r2SCAN meta-GGA predicts that Sr2In2O2S3 [C2/m] has a unit cell volume (Z = 2) of 381.1 Å³.

PBEsol+D3 predicts that SrAl2P2 [P63/mmc, No. 194] has a unit-cell volume (Z = 2) of 220.5 Å³.

r2SCAN meta-GGA gives La2Rh3Si5 [Ibam, No. 72] a volume of the unit cell of 700.0 Å³, a number of atoms in the cell of 40 and a volume per atom of 17.50 Å³.

PET-OMat-S (machine-learned potential) gives ordered W0.5Mo0.5Ge0.5Si1.5 [Amm2, No. 38] a unit-cell volume (12 atoms) of 168.4 Å³.